formula; theory; remark; work of separation [J/m²]
CoPt (001)/NdScO3 (100) stack; r2SCAN+rVV10; this method failed a lab check: work of separation; 1.90